intermetallic ScZrNi4In2 (P-6m2, hexagonal) by r²SCAN => unscreened plasma energy of free electrons 4.22 eV, least unscreened plasma energy over polarisations 3.87 eV, lowest plasmon 13.29 eV, sunlight absorbed by an opaque piece 44 %, daylight through a 10 nm film 34 %, width of hyperbolic range 0.00 eV
Cr3Si5B (Pmmm, orthorhombic) by r²SCAN => largest atomic moment 1.96 μB, magnetisation 0.00 T, size of the spin polarisation at Fermi level 0.00 %, lead of parallel spins over the best other order -10 meV per magnetic atom
YPSe2S2 (P-1, triclinic) by r2SCAN+rVV10 => electron mass (at 21° from the normal to the bc plane) 0.49 m_e, electron mass (at 22° from b) 1.1 m_e, electron mass (at 20° from [1−11]) 1.9 m_e
MgCrV(PO4)2(OH)2 (P-1) by r2SCAN+U => largest spin moment within a sphere 2.45 μB
KNa4CuO2S (P4/mmm) by r²SCAN => energy above hull 24 meV/atom, cohesive energy 3.20 eV/atom, density 2.40 g/cm³
intermetallic Mg2RhAu (P4/mmm, tetragonal) by r2SCAN+SOC => density of states within about 0.4 eV of the Fermi level 0.271 states/eV per atom
Co0.5Ru1.5MnSn (Fm-3m), random alloy by r²SCAN => mean sizes of spin moments in atomic spheres (Ru) 0.11 μB, mean sizes of spin moments in atomic spheres (Co) 1.42 μB, mean sizes of spin moments in atomic spheres (Mn) 3.67 μB
zeta-Fe2N-type V2C (111), V-terminated, with V and V beneath by r²SCAN => surface energy 3.04 J/m2
nickel iron sulfide NiFeS4 (P21/c, monoclinic) by r²SCAN => bulk modulus 116 GPa
strontium aluminum oxide Sr2Al2O5 (Ima2, orthorhombic), Be interstitial (Be_i) by the study of a defect (r2SCAN, against HSE06's band edges) => defect's formation energy in mid-gap, under the growth that favours it 0.14 eV, interstitial's formation energy in mid-gap, from its element -0.63 eV
interface of Ge0.125Si0.875 with Ge0.34375Si0.65625 on Si(001) by HSE06+SOC => electron barrier from the first layer into the second 0.0804 eV, hole barrier from the first layer into the second -0.227 eV, calculated first layer's gap 1.02 eV, calculated second layer's gap 0.875 eV
amorphous La2Hf2O7, interstitial Cu, mean over sites by HSE06 (remark: this method failed its lab check; a learned potential made the glass) => transition level above valence band (0/-1) 3.76 eV, transition level below conduction band (0/-1) 1.57 eV, transition level above valence band (+1/-1) 4.21 eV, transition level below conduction band (+1/-1) 1.12 eV
FeCoAlGe (F-43m) by r2SCAN+SOC => magnetic anisotropy constant 0.68 MJ/m³
potassium strontium chloride KSrCl3 (Pnma, orthorhombic), no spin by r2SCAN+U => density 2.44 g/cm³
intermetallic Sr2Pd2ZnAl (Ibam, orthorhombic) by r²SCAN => colour CIELAB (L*) 85, colour CIELAB (a*) -1, colour CIELAB (b*) 13, colour CIELAB (C*) 13
MoSi2-type Hf2Cu (001), terminated by a half layer of Cu, with Hf beneath by r²SCAN => work function 4.37 eV
europium iridium indium germanide EuIr4In2Ge4 (I-42m, tetragonal) by PBEsol+U => largest shear thickness coupling k2 0.4 %, largest clamped film e31f 0.35 C/m², largest harvesting figure 0.35 GPa
FrV(SO4)2 (P-3, trigonal) by r2SCAN+U => other spins edge below the valence band top 1.56 eV, other spins edge above the conduction band bottom 1.29 eV
PtIn4 (P4/mmm) by r²SCAN => resistivity times mean free path along worst axis 11.6 ×10⁻¹⁶ Ω m²
Ti6CN (P-31c, trigonal) by the RPA on the bulk modulus (on r2SCAN's orbitals) => bulk modulus by the RPA 154 GPa
barium manganese vanadium oxide BaMnV2O8 (C2/m, monoclinic) by r2SCAN+U => electrons per atom (filled shells, Ba 5p) 5.9, band centre from the valence band top (filled shells, Ba 5p) -10.13 eV, electrons per atom (filled shells, Mn 3d) 4.7, band centre from the valence band top (filled shells, Mn 3d) -3.86 eV, electrons per atom (filled shells, V 3d) 2.9, band centre from the valence band top (filled shells, V 3d) -2.98 eV
GeS2 (I-42d, tetragonal), Ga incorporated on the Ge sublattice (Ga_Ge), in the growth that favours it most by r2SCAN with HSE06 band edges => formation energy with Fermi level at valence band top (charge +3) 0.79 eV
monoclinic HfO2, Br_i migration, charge state +1 by RPA+ on r2SCAN's orbitals (remark: this method missed its lab check) => migration barrier (within the (1 0 0) plane) 1.78 eV
orthorhombic BiVO4(010) on a ZnO(10-10) substrate by r2SCAN+rVV10 => work of separation 0.946 J/m², shortest distance across 2.05 Å, interface dipole 0.399 eV